Simulation summary

r2SCAN with spin–orbit coupling predicts that electrons in orthorhombic calcium zinc oxide (Ca$_{2}$ZnO$_{3}$) in Immm, no. 71 has a Seebeck coefficient at 600 K (doping 1e+18 per cm³) of -461 μV/K, a Seebeck coefficient at 600 K (doping 1e+19 per cm³) of -267 μV/K and a Seebeck coefficient at 600 K (doping 1e+20 per cm³) of -103 μV/K.
r2SCAN with spin–orbit coupling gives electrons in orthorhombic Pr$_{2}$NCl$_{3}$ in Ibam, no. 72 a Seebeck coefficient at 600 K (doping 1e+18 per cm³) of -706 μV/K, a Seebeck coefficient at 600 K (doping 1e+19 per cm³) of -508 μV/K, a Seebeck coefficient at 600 K (doping 1e+20 per cm³) of -312 μV/K and a Seebeck coefficient at 600 K (doping 1e+21 per cm³) of -130 μV/K.
r2SCAN with spin–orbit coupling predicts that holes in rhombohedral CdGa$_{4}$P$_{4}$S in R3m, no. 160 has a Seebeck coefficient at 600 K (doping 1e+18 per cm³) of 586 μV/K, a Seebeck coefficient at 600 K (doping 1e+19 per cm³) of 390 μV/K, a Seebeck coefficient at 600 K (doping 1e+20 per cm³) of 203 μV/K and a Seebeck coefficient at 600 K (doping 1e+21 per cm³) of 80 μV/K.
HSE06 with spin–orbit coupling gives electrons in orthorhombic SrCuScTe$_{2}$S in Cmcm, no. 63 a Seebeck coefficient at 600 K (doping 1e+18 per cm³) of -491 μV/K, a Seebeck coefficient at 600 K (doping 1e+19 per cm³) of -296 μV/K and a Seebeck coefficient at 600 K (doping 1e+20 per cm³) of -126 μV/K.
HSE06 with spin–orbit coupling gives holes in monoclinic Cu$_{2}$ZnSiTeS$_{3}$ in Cm, no. 8 a Seebeck coefficient at 600 K (doping 1e+18 per cm³) of 686 μV/K, a Seebeck coefficient at 600 K (doping 1e+19 per cm³) of 487 μV/K, a Seebeck coefficient at 600 K (doping 1e+20 per cm³) of 290 μV/K and a Seebeck coefficient at 600 K (doping 1e+21 per cm³) of 105 μV/K.
r2SCAN with spin–orbit coupling predicts that electrons in monoclinic tin selenide (Sn$_{5}$Se$_{7}$) in C2/m, no. 12 (remark: The undoped crystal's own electrons and holes change the coefficient by 10 μV/K or more up to 10²¹ per cm³ at 300 K, up to 10²¹ at 600 K and up to 10²¹ at 900 K, and the second set's often at heavier doping and lower temperature too. Those values, of which some even have their sign reversed, hang on the overlap, and on giving electrons and holes the same relaxation time. r2SCAN can close a real gap. HSE06 gives these bands no gap) has a Seebeck coefficient at 600 K (doping 1e+18 per cm³) of 0 μV/K, a Seebeck coefficient at 600 K (doping 1e+20 per cm³) of -5 μV/K and a Seebeck coefficient at 600 K (doping 1e+21 per cm³) of -29 μV/K.
HSE06 with spin–orbit coupling gives electrons in monoclinic scandium selenide (ScSe$_{2}$) in C2/m, no. 12 a Seebeck coefficient at 600 K (doping 1e+18 per cm³) of -565 μV/K, a Seebeck coefficient at 600 K (doping 1e+19 per cm³) of -368 μV/K, a Seebeck coefficient at 600 K (doping 1e+20 per cm³) of -184 μV/K and a Seebeck coefficient at 600 K (doping 1e+21 per cm³) of -59 μV/K.
HSE06 with spin–orbit coupling predicts that electrons in Sr4Al6O12Se in I-43m has a Seebeck coefficient at 600 K (doping 1e+18 per cm³) of -470 μV/K, a Seebeck coefficient at 600 K (doping 1e+19 per cm³) of -275 μV/K and a Seebeck coefficient at 600 K (doping 1e+20 per cm³) of -107 μV/K.
HSE06 with spin–orbit coupling predicts that holes in beta-K$_{2}$CO$_{3}$ (remark: The holes are so heavy that they may hop rather than move in bands, which the calculation assumes) has a Seebeck coefficient at 600 K (doping 1e+18 per cm³) of 819 μV/K, a Seebeck coefficient at 600 K (doping 1e+19 per cm³) of 621 μV/K, a Seebeck coefficient at 600 K (doping 1e+20 per cm³) of 422 μV/K and a Seebeck coefficient at 600 K (doping 1e+21 per cm³) of 222 μV/K.
r2SCAN with spin–orbit coupling predicts that holes in hexagonal Sr$_{5}$P$_{3}$F in P6$_{3}$/mcm, no. 193 has a Seebeck coefficient at 600 K (doping 1e+18 per cm³) of 423 μV/K, a Seebeck coefficient at 600 K (doping 1e+19 per cm³) of 232 μV/K and a Seebeck coefficient at 600 K (doping 1e+20 per cm³) of 86 μV/K.
HSE06 with spin–orbit coupling predicts that holes in Li4P2S6 in P-3m1 has a Seebeck coefficient at 600 K (doping 1e+18 per cm³) of 618 μV/K, a Seebeck coefficient at 600 K (doping 1e+19 per cm³) of 420 μV/K, a Seebeck coefficient at 600 K (doping 1e+20 per cm³) of 228 μV/K and a Seebeck coefficient at 600 K (doping 1e+21 per cm³) of 72 μV/K.
HSE06 with spin–orbit coupling predicts that holes in AuTeI in P21/c has a Seebeck coefficient at 600 K (doping 1e+18 per cm³) of 622 μV/K, a Seebeck coefficient at 600 K (doping 1e+19 per cm³) of 424 μV/K, a Seebeck coefficient at 600 K (doping 1e+20 per cm³) of 233 μV/K and a Seebeck coefficient at 600 K (doping 1e+21 per cm³) of 92 μV/K.
HSE06 with spin–orbit coupling gives electrons in Bi3ScS6 in P21/m a Seebeck coefficient at 600 K (doping 1e+18 per cm³) of -562 μV/K, a Seebeck coefficient at 600 K (doping 1e+19 per cm³) of -365 μV/K and a Seebeck coefficient at 600 K (doping 1e+20 per cm³) of -182 μV/K.
r2SCAN with spin–orbit coupling gives holes in tetragonal barium magnesium silicide (BaMg$_{2}$Si$_{2}$) in I4/mmm, no. 139 (remark: The undoped crystal's own electrons and holes change the coefficient by 10 μV/K or more up to 10²¹ per cm³ at 300 K, up to 10²¹ at 600 K and up to 10²¹ at 900 K, and the second set's often at heavier doping and lower temperature too. Those values, of which some even have their sign reversed, hang on the overlap, and on giving electrons and holes the same relaxation time. r2SCAN can close a real gap. HSE06 gives these bands no gap) a Seebeck coefficient at 600 K (doping 1e+18 per cm³) of -1 μV/K, a Seebeck coefficient at 600 K (doping 1e+19 per cm³) of -1 μV/K, a Seebeck coefficient at 600 K (doping 1e+20 per cm³) of 3 μV/K and a Seebeck coefficient at 600 K (doping 1e+21 per cm³) of 22 μV/K.
r2SCAN with spin–orbit coupling predicts that electrons in AgHg2InS4 in Cm (remark: The undoped crystal's own electrons and holes change the coefficient by 10 μV/K or more up to 10¹⁸ per cm³ at 300 K, up to 10¹⁹ at 600 K and up to 10¹⁹ at 900 K, and the second set's often at heavier doping and lower temperature too. Those values hang on the gap, and on giving electrons and holes the same relaxation time. r2SCAN usually makes a gap too narrow. HSE06 gives these bands a gap of 0.68 eV) has a Seebeck coefficient at 600 K (doping 1e+18 per cm³) of -85 μV/K and a Seebeck coefficient at 600 K (doping 1e+19 per cm³) of -99 μV/K.
HSE06 with spin–orbit coupling gives electrons in Y4Te3Se2S2 in C2/m a Seebeck coefficient at 600 K (doping 1e+18 per cm³) of -633 μV/K, a Seebeck coefficient at 600 K (doping 1e+19 per cm³) of -437 μV/K, a Seebeck coefficient at 600 K (doping 1e+20 per cm³) of -255 μV/K and a Seebeck coefficient at 600 K (doping 1e+21 per cm³) of -102 μV/K.
r2SCAN with spin–orbit coupling gives electrons in Zn2Ge3O8 in C2/m a Seebeck coefficient at 600 K (doping 1e+18 per cm³) of -425 μV/K, a Seebeck coefficient at 600 K (doping 1e+19 per cm³) of -233 μV/K and a Seebeck coefficient at 600 K (doping 1e+20 per cm³) of -81 μV/K.
HSE06 with spin–orbit coupling predicts that electrons in ScSbO4 in Cmmm has a Seebeck coefficient at 600 K (doping 1e+18 per cm³) of -458 μV/K, a Seebeck coefficient at 600 K (doping 1e+19 per cm³) of -264 μV/K and a Seebeck coefficient at 600 K (doping 1e+20 per cm³) of -102 μV/K.
r2SCAN with spin–orbit coupling gives holes in orthorhombic lithium tantalum oxide (LiTaO$_{3}$) in Cmcm, no. 63 a Seebeck coefficient at 600 K (doping 1e+18 per cm³) of 773 μV/K, a Seebeck coefficient at 600 K (doping 1e+19 per cm³) of 575 μV/K, a Seebeck coefficient at 600 K (doping 1e+20 per cm³) of 378 μV/K and a Seebeck coefficient at 600 K (doping 1e+21 per cm³) of 196 μV/K.
r2SCAN with spin–orbit coupling predicts that electrons in trigonal Ca$_{3}$SeS$_{2}$ in P$\bar{3}$m1, no. 164 has a Seebeck coefficient at 600 K (doping 1e+18 per cm³) of -591 μV/K, a Seebeck coefficient at 600 K (doping 1e+19 per cm³) of -394 μV/K, a Seebeck coefficient at 600 K (doping 1e+20 per cm³) of -204 μV/K and a Seebeck coefficient at 600 K (doping 1e+21 per cm³) of -65 μV/K.
r2SCAN with spin–orbit coupling gives electrons in monoclinic gallium titanium oxide (Ga$_{2}$TiO$_{5}$) in C2/c, no. 15 a Seebeck coefficient at 600 K (doping 1e+18 per cm³) of -695 μV/K, a Seebeck coefficient at 600 K (doping 1e+19 per cm³) of -497 μV/K, a Seebeck coefficient at 600 K (doping 1e+20 per cm³) of -299 μV/K and a Seebeck coefficient at 600 K (doping 1e+21 per cm³) of -107 μV/K.
HSE06 with spin–orbit coupling gives electrons in tetragonal gallium tin telluride (Ga$_{2}$SnTe) in I$\bar{4}$2d, no. 122 a Seebeck coefficient at 600 K (doping 1e+18 per cm³) of -272 μV/K, a Seebeck coefficient at 600 K (doping 1e+19 per cm³) of -200 μV/K and a Seebeck coefficient at 600 K (doping 1e+20 per cm³) of -142 μV/K.
HSE06 with spin–orbit coupling predicts that electrons in tetragonal AgIn$_{2}$PSe$_{2}$ in I$\bar{4}$m2, no. 119 has a Seebeck coefficient at 600 K (doping 1e+18 per cm³) of -285 μV/K and a Seebeck coefficient at 600 K (doping 1e+19 per cm³) of -120 μV/K.
HSE06 with spin–orbit coupling gives electrons in orthorhombic Mg$_{2}$SiO$_{4}$ in Cmc2$_{1}$, no. 36 a Seebeck coefficient at 600 K (doping 1e+18 per cm³) of -459 μV/K, a Seebeck coefficient at 600 K (doping 1e+19 per cm³) of -265 μV/K and a Seebeck coefficient at 600 K (doping 1e+20 per cm³) of -101 μV/K.